DFT results

r2SCAN predicts that A15 Mo₃Sn (space group Pm-3n) has a unit-cell volume of 132.6 Å³ and a number of atoms in the cell of 8.
PBEsol gives Sc₃Si₂N₃O₄ (space group I-4m2) a cell volume (24 atoms) of 226.0 Å³.
r2SCAN+rVV10 predicts that K₂TlAsS₃ (space group P2₁3) has a volume of the conventional unit cell of 797.4 Å³, a number of formula units Z of 4 and a volume per atom of 28.48 Å³.
PET-OMat-S (machine-learned potential) gives ZrSi₃O₈ (space group C2/m) a cell volume of 220.1 Å³ and a number of formula units Z of 2.
r2SCAN predicts that W₃Mo₆MnCr₂ intermetallic (space group Imm2) has a volume of the unit cell (24 atoms) of 350.7 Å³.
r2SCAN gives CdAs₂Te₄ (space group R-3m) a conventional cell volume (hexagonal axes, Z = 3) of 612.8 Å³.
PBEsol gives NbV₂Cr intermetallic (space group C2/m) a unit-cell volume (8 atoms) of 109.4 Å³ and a volume per atom of 13.68 Å³.
PET-OMAD-S (machine-learned potential) gives PbGeC₂ (space group P-4m2) a unit cell volume (Z = 1) of 59.07 Å³.
r2SCAN+U+rVV10 predicts that Li2Ni4O5 (space group P-3m1) has a unit cell volume of 190.3 Å³ and a number of atoms in the cell of 22.
r2SCAN gives Ni₃Pd₃Sn₂ intermetallic (space group P2₁/m) a unit-cell volume (Z = 2) of 231.5 Å³.
HSE06 predicts that Fe₃Co₂Ni intermetallic (space group P2/m) (remark: doubtful: the cell isn't fully relaxed) has a conventional cell volume of 71.73 Å³ and a number of atoms in the cell of 6.
r2SCAN+rVV10 gives zirconium aluminum gallium nitride (Zr₆AlGa₂N₃) (space group C2/m) a unit cell volume (24 atoms) of 385.7 Å³.
HSE06 predicts that Zr₂Au₃ intermetallic (space group P4/nmm) has a cell volume of 191.2 Å³ and a number of atoms in the cell of 10.
PBEsol predicts that yttrium scandium indium nitride (YScInN₃) (space group Imm2) has a unit cell volume (Z = 2) of 152.2 Å³ and a volume per atom of 12.69 Å³.
PBEsol gives Hg3Zn (space group Pm-3m) a unit cell volume of 83.60 Å³ and a number of formula units Z of 1.
TM gives Ta₃Ag₂ intermetallic (space group I4/mmm) a cell volume V (Z = 2) of 173.4 Å³.
HSE06+D3 predicts that Xe (space group P6₃/mmc) has a unit cell volume (2 atoms) of 144.5 Å³ and a volume per atom of 72.23 Å³.
PBEsol predicts that ordered Ba₀.₅Sr₀.₅TiO₃ (space group P4/mmm) has a volume of the unit cell (10 atoms) of 122.4 Å³.
r2SCAN predicts that Cu₂SbS (space group P-3m1) has a unit cell volume of 154.7 Å³, a number of formula units Z of 2 and a volume per atom of 19.34 Å³.
SevenNet-l3i5 (machine-learned potential) gives Ni a volume of the conventional unit cell (4 atoms) of 43.33 Å³ and a volume per atom of 10.83 Å³.
r2SCAN+SOC predicts that Rb₃Sc₂AlSb₃H₃ (space group R3) has a cell volume V (hexagonal axes) of 1076 Å³ and a number of atoms in the cell of 36.
r2SCAN gives GeTiO₄ (space group P2₁/c) a volume of the unit cell (12 atoms) of 118.4 Å³.
r2SCAN gives molybdenum nitride (MoN₂) (space group Fd-3m) a volume of the conventional unit cell of 611.5 Å³ and a number of atoms in the cell of 24.
HSE06 gives HgSbSe₂I (space group C2/m) a volume of the unit cell (20 atoms) of 633.4 Å³ and a volume per atom of 31.67 Å³.
vdW-DF-cx predicts that beta-HfB₂O₅ has a conventional cell volume (32 atoms) of 272.0 Å³ and a volume per atom of 8.500 Å³.
r2SCAN gives molybdenum gold boride (MoAu₂B₄) (space group P-3m1) a conventional cell volume (7 atoms) of 77.49 Å³.
r2SCAN gives Au₅AsS₄ (space group P-1) a unit cell volume (10 atoms) of 205.7 Å³ and a volume per atom of 20.57 Å³.
PBEsol predicts that Pt₆PbAl intermetallic (space group P4/mmm) has a volume of the unit cell (8 atoms) of 125.6 Å³.
r2SCAN gives Tl2AgGaF6 (space group R3) a unit cell volume (hexagonal axes, 30 atoms) of 498.9 Å³.
r2SCAN+U+rVV10 predicts that FeO(OH)·H₂O (space group Cm) has a cell volume V (Z = 2) of 107.4 Å³.
HSE06 predicts that Co2Ge3O8 (space group C2/m) has a cell volume of 271.2 Å³, a number of atoms in the cell of 26 and a volume per atom of 10.43 Å³.
r2SCAN predicts that CaCu2Se2 (space group P-3m1) has a volume of the unit cell (Z = 1) of 97.56 Å³.